Y2Rh2CuSi3 (Amm2); r²SCAN; energy above the convex hull 0.0 meV atom⁻¹; E_coh per atom 5.65 eV per atom; D(EF) 0.37 per eV per atom; bare Sommerfeld coefficient 7.04 mJ/(mol K²); mass density 6.44 g/cm³
ZrTi2Os3 (P-3m1, #164); GGA-PBEsol; mean coefficient of linear thermal expansion at T = 300 K 5.765 ×10⁻⁶ K⁻¹; average Grüneisen parameter at 300 K 1.721; Cp(300 K) 140.52 J/(mol K); entropy at 298.15 K 178.02 J/(mol K)
TiIn (P4/mmm); GGA-PBEsol; lowest q = 0 optical phonon frequency ν_opt (minus sign if imaginary) 173.0 cm-1; mean coefficient of linear thermal expansion at T = 300 K 11.43 ×10⁻⁶ K⁻¹; average Grüneisen parameter at 300 K 1.720; Cp(300 K) 49.20 J/(mol K); entropy at 298.15 K 67.40 J/(mol K)
iron hemiboride (Fe2B) (I4/mcm, #140), P = 1.5 GPa; PBEsol+DMFT; linear specific heat coefficient γ 35.07 mJ/(mol K²) [lab value: Fe2B (I4/mcm) at ambient pressure: Sommerfeld coefficient 10.641 mJ/(mol K²)]
Ca6O5F (C2/m, #12); r²SCAN; energy above the convex hull 113 meV atom⁻¹; E_coh per atom 5.40 eV per atom; D(EF) 0.18 per eV per atom; bare Sommerfeld coefficient 5.0 mJ/(mol K²); mass density 3.39 g/cm³
NaNp2F8 (C2/m, #12); r²SCAN; energy above the convex hull 2 meV atom⁻¹; E_coh per atom 5.45 eV per atom; D(EF) 0.80 per eV per atom; bare Sommerfeld coefficient 20.7 mJ/(mol K²); mass density 7.74 g/cm³; ΔHf (incl. SOC) -3.901 eV per atom
SrPd6Sb4 (P-6m2, #187); r²SCAN; energy above the convex hull 39 meV atom⁻¹; E_coh per atom 3.91 eV per atom; D(EF) 0.40 per eV per atom; bare Sommerfeld coefficient 10.3 mJ/(mol K²); mass density 9.20 g/cm³; ΔHf (incl. SOC) -0.574 eV per atom
Li3UO4 (I4/mmm, #139); r²SCAN+U; heat capacity at 50 K and constant volume 22.4 J/(mol K); heat capacity at 100 K and constant volume 68.8 J/(mol K); heat capacity at 200 K and constant volume 132.8 J/(mol K); heat capacity at 298 K and constant volume 161.6 J/(mol K); heat capacity at 600 K and constant volume 188.0 J/(mol K); heat capacity at 1000 K and constant volume 195.2 J/(mol K)